First-principles data

| crystal | space group | case | experimental value | method | remark | calculated band gap [eV] |
|---|---|---|---|---|---|---|
| CsBaCO3F | P-6m2 | on the lattice of CsSrCO3F | - | HSEsol | - | 6.20 |
| CV2 | P-3m1 | - | VC0.5 (alloy, orthorhombic, Pbcn): band gap 0 eV (a metal, no gap) | LAK | - | 0.00 |
| Bi2GeTe4 | R-3m | - | band gap 0.19 eV (trigonal) | HSE06+D3 | - | 0.77 |
| Cu2HgPbSe2Te2 | C2 | -1% uniaxial strain along [001] | - | HSE | - | 0.00 |
| Sc2InAl3N6 | Pm | - | - | optB88-vdW | - | 1.49 |
| LaSeCl | Pnma | - | - | HSE | - | 2.09 |
| Cd3Nb6O11 | P-3m1 | - | - | DD-RSH-CAM with spin-orbit coupling | - | 1.21 |
| Y4SiS3 | I4/mmm | - | - | HSE | - | 0.00 |
| RuIr(10-10) | P-3m1 | 9.4 Å film | - | WC | - | 0.00 |
| RbAuSeS2 | C2/c | (100) surface, 9.1 Å film | - | GGA-PBEsol | doubtful: the cells may differ in a second way, such as a distortion that only some of them made, so their differences needn't come from the stated change | 1.28 |
| KLi2SbS4 | I-42m | - | - | r²SCAN | - | 2.57 |
| GaRh3O6 | R-3 | - | - | HSE | - | 2.76 |
| C5H12ClNO | P21/c | - | - | HSE | - | 7.38 |
| NiSc2TiO6 | R3 | - | - | HSE | - | 4.61 |
| EuAl2Se4 | Cccm | - | - | r²SCAN | - | 1.27 |
| AuAg3In2 | Pm | - | - | DFT-LDA | - | 0.00 |